Computed values

## triclinic Sr₂V₂O₇
r²SCAN results
average phonon frequency of the Sr atoms: 122 1/cm
average phonon frequency of the V atoms: 417 1/cm
average phonon frequency of the O atoms: 425 1/cm

## AuCrS₄ [P2/m]
r²SCAN results
average phonon frequency: 239 1/cm
θD (from mean phonon frequency): 458 K
maximum phonon gap: 93 1/cm
zero-point energy: 44.4 meV/atom
specific heat at constant volume at 298 K: 0.350 kJ/(kg K)

## ErCl3 [C2/m]
r2SCAN+rVV10 results
average phonon frequency of the Er atoms: 106 1/cm
average phonon frequency of the Cl atoms: 174 1/cm

## Cu₂GaAlO₄ [P-3m1]
r²SCAN results
average phonon frequency of the Cu atoms: 169 1/cm
average phonon frequency of the Ga atoms: 251 1/cm
average phonon frequency of the Al atoms: 409 1/cm
average phonon frequency of the O atoms: 516 1/cm

## Sr₇Zr(BO₃)₆ [R-3]
r²SCAN results
average phonon frequency of the Sr atoms: 131 1/cm
average phonon frequency of the Zr atoms: 238 1/cm
average phonon frequency of the B atoms: 896 1/cm
average phonon frequency of the O atoms: 456 1/cm

## fluoborite (Mg₃(BO₃)F₃)
r²SCAN results
average phonon frequency of the Mg atoms: 346 1/cm
average phonon frequency of the B atoms: 912 1/cm
average phonon frequency of the O atoms: 522 1/cm
average phonon frequency of the F atoms: 323 1/cm

## NiCoCrO₄ [P4₁22]
r2SCAN+U results
average phonon frequency: 375 1/cm
θD (from mean phonon frequency): 720 K
maximum phonon gap: 12 1/cm
zero-point energy: 69.8 meV/atom
specific heat at constant volume at 298 K: 0.562 kJ/(kg K)

## In₂CrF₆ [P-1]
r2SCAN+U results
average phonon frequency of the In atoms: 144 1/cm
average phonon frequency of the Cr atoms: 237 1/cm
average phonon frequency of the F atoms: 271 1/cm

## KNaO [P4/nmm]
r²SCAN results
average phonon frequency of the K atoms: 121 1/cm
average phonon frequency of the Na atoms: 222 1/cm
average phonon frequency of the O atoms: 270 1/cm

## Ga₂V₄O₉ [C2/c]
r2SCAN+U results
average phonon frequency of the Ga atoms: 224 1/cm
average phonon frequency of the V atoms: 292 1/cm
average phonon frequency of the O atoms: 455 1/cm

## ZnV₂O₆ [P-1]
r²SCAN results
average phonon frequency of the Zn atoms: 170 1/cm
average phonon frequency of the V atoms: 376 1/cm
average phonon frequency of the O atoms: 448 1/cm

## KLiThSe3 [Cmcm]
r2SCAN+rVV10 results
average phonon frequency of the K atoms: 96 1/cm
average phonon frequency of the Li atoms: 358 1/cm
average phonon frequency of the Th atoms: 99 1/cm
average phonon frequency of the Se atoms: 127 1/cm